BaAl₂Si₂ (space group I4/mmm), holes in the valence band by HSE06 + spin-orbit coupling → (S²σ/τ)_max at T = 300 K 0.66 ×10¹⁰ W/(m K² s), (S²σ/τ)_max at T = 600 K 0.93 ×10¹⁰ W/(m K² s), (S²σ/τ)_max at T = 900 K 1.7 ×10¹⁰ W/(m K² s)
diamond (carbon), phosphorus-boron pair (P_C–B_C) by r²SCAN → ΔE relative to the closest pair (lowest found, q = 0, d = 2.52 Å) -0.27 eV, ΔE relative to the closest pair (lowest found, q = 0, d = 2.95 Å) -0.04 eV, ΔE relative to the closest pair (lowest found, q = 0, d = 3.56 Å) 0.13 eV